Computed values

| formula | symmetry | theory | remark | result |
|---|---|---|---|---|
| tetragonal calcium ruthenium trioxide | I4/mcm | SevenNet-l3i5 (machine-learned potential) | - | volume of the conventional unit cell 235.8 Å³; number of formula units Z 4 |
| ZnTl3AsSe4 | P1 | CHGNet 0.3.0 (machine-learned potential) | doubtful: it relaxed to a cell whose proportions differ from the given one's by over 8% | volume of the conventional unit cell (9 atoms) 270.4 Å³ |
| LiAuCl2 | P6222 | DFT-HSE06 | - | volume of the conventional unit cell 376.6 Å³; number of atoms in the cell 12; volume per atom 31.38 Å³ |
| CrSiTeO8 | P21/c | r²SCAN+rVV10 | - | volume of the conventional unit cell 613.4 Å³; number of formula units Z 4; volume per atom 13.94 Å³ |
| cubic Mg2Pt6C | Fm-3m | DFT (LDA) | - | volume of the conventional unit cell 504.7 Å³; number of formula units Z 4 |
| rhombohedral Pb3Sc4O9 | R3 | SevenNet-0+D3(BJ) (machine-learned potential) | - | volume of the conventional unit cell (hexagonal axes) 665.5 Å³; number of formula units Z 3 |
| titanium aluminum carbide 312 MAX phase | - | MS2 | - | volume of the conventional unit cell (Z = 2) 151.3 Å³; volume per atom 12.61 Å³ |
| Ba2IrPtGa2 | P21/m | r²SCAN+rVV10 | - | volume of the conventional unit cell (Z = 2) 298.9 Å³ |
| IrSb3 | Im-3 | DFT-PBEsol | - | volume of the conventional unit cell 798.7 Å³; number of atoms in the cell 32; volume per atom 24.96 Å³ |
| zinc blende ZnO | - | DFT (LDA) | - | volume of the conventional unit cell (Z = 4) 91.86 Å³ |
| rhombohedral Li2TiTeO6 | R3 | DFT-r2SCAN | - | volume of the conventional unit cell (hexagonal axes, 30 atoms) 321.0 Å³; volume per atom 10.70 Å³ |
| trigonal Ge3SeTe2 | P-3m1 | DFT-r2SCAN | - | volume of the conventional unit cell (6 atoms) 150.2 Å³ |
| VW3 | Fm-3m | DFT-r2SCAN | - | volume of the conventional unit cell 244.4 Å³; number of atoms in the cell 16 |
| Sr2La2ZnW2O12 | R-3 | DFT-HSE06 | - | volume of the conventional unit cell (hexagonal axes, Z = 3) 739.1 Å³ |
| rhombohedral Pb3Sn2SSe4 | R3m | DFT-PBEsol | - | volume of the conventional unit cell (hexagonal axes, 30 atoms) 810.2 Å³ |
| orthorhombic La2NiZn | Amm2 | DFT-PBEsol | - | volume of the conventional unit cell 192.7 Å³; number of formula units Z 2 |
| trigonal CsNi3ScHf2Te6 | P31m | DFT-r2SCAN | - | volume of the conventional unit cell (13 atoms) 438.8 Å³ |
| Ruddlesden-Popper Sr3Fe2O6 | I4/mmm | r²SCAN+rVV10 | not the ground state | volume of the conventional unit cell (22 atoms) 299.0 Å³ |
| MgAuScSiS4 | P-1 | r²SCAN+rVV10 | - | volume of the conventional unit cell (Z = 10) 1623 Å³; volume per atom 20.29 Å³ |
| Ca2Mg4SbBi3 | P3m1 | PET-OMAD-S (machine-learned potential) | - | volume of the conventional unit cell (10 atoms) 289.9 Å³; volume per atom 28.99 Å³ |
| cubic VBe2 | Fd-3m | DFT-r2SCAN | - | volume of the conventional unit cell (Z = 8) 231.6 Å³ |
| trigonal AgTlGeH6 | P312 | DFT-HSE06 | - | volume of the conventional unit cell (Z = 1) 121.6 Å³ |
| cubic Ba12SrAg6 | Im-3 | DFT-r2SCAN | - | volume of the conventional unit cell (Z = 2) 1835 Å³; volume per atom 48.29 Å³ |
| cubic Cs2AgIrCl6 | Fm-3m | DFT-PBEsol | - | volume of the conventional unit cell 1015 Å³; number of formula units Z 4 |
| rhombohedral ZrSnCl6 | R-3 | DFT-r2SCAN | - | volume of the conventional unit cell (hexagonal axes, Z = 3) 673.0 Å³; volume per atom 28.04 Å³ |
| tetragonal Nb2Rh2BiSb | P-4m2 | r²SCAN-L | doubtful | volume of the conventional unit cell 123.2 Å³; number of atoms in the cell 6; volume per atom 20.53 Å³ |
| rhombohedral Ge4S7Te | R3m | DFT-r2SCAN | - | volume of the conventional unit cell (hexagonal axes) 750.7 Å³; number of atoms in the cell 36 |
| orthorhombic Pb3S2Se | Cmmm | DFT-PBE | doubtful: the cells may differ in a second way, such as a distortion that only some of them made, so their differences needn't come from the stated change | volume of the conventional unit cell 674.7 Å³; number of formula units Z 4 |
| skutterudite rhodium triantimonide | - | r²SCAN, at 300 K with vibrations | - | volume of the conventional unit cell 813.1 Å³; number of atoms in the cell 32; volume per atom 25.41 Å³ |
| tetragonal Ag6GeSO8 | I41/amd | MACE-MPA-0 (machine-learned potential) | - | volume of the conventional unit cell 941.5 Å³; number of atoms in the cell 64 |
| Ta5Si3N | P63/mcm | DFT-PBE | - | volume of the conventional unit cell 261.7 Å³; number of atoms in the cell 18 |
| tetragonal tungsten digermanide | I4/mmm | DFT-r2SCAN | - | volume of the conventional unit cell (Z = 2) 90.84 Å³; volume per atom 15.14 Å³ |